First-principles data

- La4GaBiN (space group Cmcm): r²SCAN+rVV10 energy above hull (E_hull) 70 meV atom⁻¹, cohesive energy 4.91 eV atom⁻¹, Fermi-level density of states 0.70 per eV per atom, band value of the electronic specific heat coefficient 11.55 mJ/(mol K²), ρ 6.85 g/cm3, DFT+SOC formation energy -1.009 eV atom⁻¹